{"compound": "HoThAsSe", "space_group": "P4/mmm, #123", "method": "r2SCAN meta-GGA", "rigidity modulus [GPa]": 45.7, "Young modulus [GPa]": 119}
{"compound": "Zr3O4Te2", "space_group": "P4/nmm, #129", "method": "r²SCAN+rVV10", "rigidity modulus [GPa]": 47, "Young modulus [GPa]": 116}
{"compound": "La-Ni-Al compound LaNiAl3", "space_group": "I4mm, #107", "method": "r2SCAN meta-GGA", "rigidity modulus [GPa]": 52, "Young modulus [GPa]": 130}
{"compound": "V4NiZnB4", "space_group": "Pmm2", "method": "r2SCAN meta-GGA", "rigidity modulus [GPa]": 176, "Young modulus [GPa]": 424}
{"compound": "1T-LiTiS2", "space_group": "P-3m1", "system": "no spin", "method": "r2SCAN meta-GGA", "rigidity modulus [GPa]": 52, "Young modulus [GPa]": 125}
{"compound": "VNiB", "space_group": "Pnma", "method": "r2SCAN meta-GGA", "rigidity modulus [GPa]": 179, "Young modulus [GPa]": 443}
{"compound": "LaAuSn", "space_group": "F-43m", "method": "r2SCAN meta-GGA", "rigidity modulus [GPa]": 30, "Young modulus [GPa]": 80}
{"compound": "rubidium gold tin telluride RbAuSnTe3", "space_group": "P4cc, #103", "method": "r²SCAN+rVV10", "rigidity modulus [GPa]": 9, "Young modulus [GPa]": 24}